DFT results

formula; space group; method; result
Mn₃Sr₄Ge₃O₁₅; P6₃/m, #176; r2SCAN+U; "interband ε2 (3 eV) 0.81; interband ε2 (5 eV) 1.9"
Rh₆VHf; P4/mmm, #123; DFT-r2SCAN; "interband ε2 (0.5 eV) 54; interband ε2 (0.75 eV) 47; interband ε2 (1 eV) 57; interband ε2 (1.25 eV) 57; interband ε2 (1.5 eV) 67; interband ε2 (2 eV) 41"
Ta₂Ag₂O₇; Fd-3m, #227; DFT-r2SCAN; "interband ε2 (0.5 eV) 2.9; interband ε2 (0.75 eV) 5.2; interband ε2 (1 eV) 10; interband ε2 (1.25 eV) 8.2; interband ε2 (1.5 eV) 6.9; interband ε2 (2 eV) 1.4"
AgSe₂; C2/m, #12; r2SCAN+rVV10; "interband ε2 (3 eV) 3.3; interband ε2 (5 eV) 6.6"
AuPd₄Sc; Cmmm, #65; DFT-r2SCAN; "interband ε2 (3 eV) 16; interband ε2 (5 eV) 6.5"
MnScB₄; P6/mmm, #191; DFT-r2SCAN; "interband ε2 (3 eV) 11; interband ε2 (5 eV) 7.9"
SnLiK; I4/mmm, #139; DFT-r2SCAN; "interband ε2 (3 eV) 11; interband ε2 (5 eV) 3.6"
AlSc₂B₆; Pbam, #55; DFT-r2SCAN; "interband ε2 (0.5 eV) 63; interband ε2 (0.75 eV) 47; interband ε2 (1 eV) 27; interband ε2 (1.25 eV) 18; interband ε2 (1.5 eV) 14; interband ε2 (2 eV) 10"
Co₆ZrGe₆; Immm, #71; DFT-r2SCAN; "interband ε2 (3 eV) 14; interband ε2 (5 eV) 15"
Al₂ZnPd₃; P4/mmm, #123; DFT-r2SCAN; "interband ε2 (3 eV) 4.4; interband ε2 (5 eV) 5.6"
Al₃Rh₄Mn; I4/mmm, #139; DFT-r2SCAN; "interband ε2 (3 eV) 13; interband ε2 (5 eV) 7.2"
SnAgBa; P6₃/mmc, #194; DFT-r2SCAN; "interband ε2 (3 eV) 3.9; interband ε2 (5 eV) 5.2"
In₂Ti₃ZrN₂; P3m1, #156; DFT-r2SCAN; "interband ε2 (3 eV) 12; interband ε2 (5 eV) 11"
Co3Ru; P-6m2; DFT-r2SCAN; "interband ε2 (3 eV) 20; interband ε2 (5 eV) 5.6"
C14 Laves phase Tc₂Sc; P6₃/mmc, #194; DFT-r2SCAN; "interband ε2 (0.5 eV) 81; interband ε2 (0.75 eV) 75; interband ε2 (1 eV) 63; interband ε2 (1.25 eV) 52; interband ε2 (1.5 eV) 41; interband ε2 (2 eV) 31"
Ga₅Pt₄La₂; Fmmm, #69; DFT-r2SCAN; "interband ε2 (3 eV) 13; interband ε2 (5 eV) 8.9"
Ga₂Ni₂Mg; P4/mbm, #127; DFT-r2SCAN; "interband ε2 (3 eV) 11; interband ε2 (5 eV) 14"
ThGe2; Cmmm; DFT-r2SCAN; "interband ε2 (0.5 eV) 82; interband ε2 (0.75 eV) 62; interband ε2 (1 eV) 35; interband ε2 (1.25 eV) 26; interband ε2 (1.5 eV) 21; interband ε2 (2 eV) 17"
ZrSc₂Ca₃As₆; C2/m, #12; DFT-r2SCAN; "interband ε2 (3 eV) 5.5; interband ε2 (5 eV) 9.7"
Y4BiSbSe2; P2/m; r2SCAN+rVV10; "interband ε2 (3 eV) 10; interband ε2 (5 eV) 9.3"
AgCu₃La₂Ge₄; P-4m2, #115; DFT-r2SCAN; "interband ε2 (0.5 eV) 77; interband ε2 (0.75 eV) 45; interband ε2 (1 eV) 27; interband ε2 (1.25 eV) 18; interband ε2 (1.5 eV) 14; interband ε2 (2 eV) 19"
CaAu2Sn; P63/mmc; DFT-r2SCAN; "interband ε2 (3 eV) 8.4; interband ε2 (5 eV) 5.6"
AlRu₂Sc₆; Immm, #71; DFT-r2SCAN; "interband ε2 (0.5 eV) 73; interband ε2 (0.75 eV) 49; interband ε2 (1 eV) 41; interband ε2 (1.25 eV) 35; interband ε2 (1.5 eV) 31; interband ε2 (2 eV) 22"
Ag₂Br₄Cl; C2/m, #12; r2SCAN+rVV10; "interband ε2 (0.5 eV) 21; interband ε2 (0.75 eV) 6.8; interband ε2 (1 eV) 1.5; interband ε2 (1.25 eV) 1.5; interband ε2 (1.5 eV) 3.3; interband ε2 (2 eV) 5.5"
Mg3Al11; Immm; DFT-r2SCAN; "interband ε2 (0.5 eV) 166; interband ε2 (0.75 eV) 96; interband ε2 (1 eV) 68; interband ε2 (1.25 eV) 59; interband ε2 (1.5 eV) 50; interband ε2 (2 eV) 31"
NdPtSn; P-62m; DFT-r2SCAN; "interband ε2 (0.5 eV) 14; interband ε2 (0.75 eV) 11; interband ε2 (1 eV) 19; interband ε2 (1.25 eV) 27; interband ε2 (1.5 eV) 27; interband ε2 (2 eV) 24"
Al₁₂Ga₆Ag; R-3, #148; DFT-r2SCAN; "interband ε2 (3 eV) 8.7; interband ε2 (5 eV) 1.9"
GaZn₃Mg₂; Cm, #8; DFT-r2SCAN; "interband ε2 (3 eV) 13; interband ε2 (5 eV) 2.1"
Au₆Mg₃Sr₂; R-3c, #167; DFT-r2SCAN; "interband ε2 (0.5 eV) 92; interband ε2 (0.75 eV) 45; interband ε2 (1 eV) 32; interband ε2 (1.25 eV) 22; interband ε2 (1.5 eV) 21; interband ε2 (2 eV) 15"
Ag₂La₂GeSi; P3m1, #156; DFT-r2SCAN; "interband ε2 (0.5 eV) 3.3; interband ε2 (0.75 eV) 4.7; interband ε2 (1 eV) 16; interband ε2 (1.25 eV) 36; interband ε2 (1.5 eV) 35; interband ε2 (2 eV) 17"
PtCoS₄; C2/m, #12; r2SCAN+rVV10; "interband ε2 (0.5 eV) 6.0; interband ε2 (0.75 eV) 15; interband ε2 (1 eV) 23; interband ε2 (1.25 eV) 16; interband ε2 (1.5 eV) 15; interband ε2 (2 eV) 13"
BaIn3Bi4; C2/m; r2SCAN+rVV10; "interband ε2 (3 eV) 14; interband ε2 (5 eV) 4.6"